Calculated properties

* HfS<sub>2</sub>I<sub>2</sub> (space group P-1): PET-MAD-S 1.6+D3(BJ) (machine-learned potential) unit cell volume (10 atoms) 302.7 Å³, volume per atom 30.27 Å³
* ordered ZrS<sub>1.5</sub>Se<sub>0.5</sub> (space group P3m1): DFT-LDA unit cell volume 129.8 Å³, number of atoms in the cell 6
* Cr2O3F (space group Cmcm): r2SCAN+U volume of the conventional unit cell (24 atoms) 240.0 Å³
* InAl2BN4 (space group Cm): DFT (PBEsol) conventional cell volume (Z = 2) 165.3 Å³
* LaYMg6 (space group P4/mmm): HSE12 unit-cell volume (Z = 1) 203.5 Å³
* MgV<sub>2</sub>Te<sub>4</sub> (space group C2/m): DFT (PBEsol) unit cell volume 344.4 Å³, number of formula units Z 2
* Ti<sub>2</sub>RuAl (space group Immm): MS0 cell volume V 122.0 Å³, number of formula units Z 2, volume per atom 15.25 Å³
* mercury(II) hydride (space group P4<sub>2</sub>/mnm): DFT (PBE) (remark: doubtful: it relaxed to a cell whose proportions differ from the given one's by over 8%) unit cell volume (Z = 2) 111.5 Å³
* LiAgCuBr<sub>4</sub> (space group Imma): r2SCAN+rVV10 unit-cell volume 673.1 Å³, number of formula units Z 4
* HgMgZnS<sub>2</sub>Se (space group Pm): hybrid DFT (HSE06) cell volume (12 atoms) 286.7 Å³, volume per atom 23.89 Å³
* LuGa<sub>2</sub>AlO<sub>6</sub> (space group Cm): MACE-MPA-0 (machine-learned potential) unit-cell volume 234.9 Å³, number of atoms in the cell 20
* KScPb<sub>2</sub>O<sub>6</sub> (space group Amm2): MACE-MPA-0 (machine-learned potential) unit cell volume 316.5 Å³, number of atoms in the cell 20
* CoIn2 (space group P4/mmm): PET-OMat-S (machine-learned potential) cell volume (Z = 1) 59.31 Å³
* Li<sub>2</sub>SbAsO<sub>6</sub> (space group R3): SevenNet-l3i5 (machine-learned potential) unit cell volume (hexagonal axes) 326.6 Å³, number of formula units Z 3, volume per atom 10.89 Å³
* TbCuSn (space group P6<sub>3</sub>mc): DFT (r2SCAN) unit cell volume (6 atoms) 129.2 Å³, volume per atom 21.53 Å³
* ordered Hf<sub>0.5</sub>Ti<sub>0.5</sub>Ru (space group Fm-3m): mBEEF unit cell volume (16 atoms) 245.8 Å³
* NdGaSi (space group I4<sub>1</sub>md): r2SCAN+rVV10 cell volume (12 atoms) 250.6 Å³, volume per atom 20.88 Å³
* lithium aluminum oxide (space group Fd-3m): DFT (r2SCAN) volume of the conventional unit cell 505.6 Å³, number of atoms in the cell 64
* Sc<sub>4</sub>SeS<sub>4</sub> (space group C2/m): DFT (PBEsol) unit-cell volume 351.9 Å³, number of atoms in the cell 18
* BaZn<sub>8</sub>S<sub>9</sub> (space group P-4m2): DFT (r2SCAN) unit cell volume (Z = 1) 368.1 Å³
* rutile cobalt fluoride: vdW-DF2 unit cell volume 75.00 Å³, number of formula units Z 2
* AuMnZrS<sub>4</sub> (space group Imma): DFT (r2SCAN) unit cell volume 576.8 Å³, number of formula units Z 4, volume per atom 20.60 Å³
* SnGe<sub>2</sub>SeTe<sub>2</sub> (space group P3m1): DFT (PBEsol) volume of the conventional unit cell 157.0 Å³, number of formula units Z 1
* Sc<sub>2</sub>TeS (space group P6<sub>3</sub>/mmc): DFT (r2SCAN) unit cell volume 168.3 Å³, number of formula units Z 2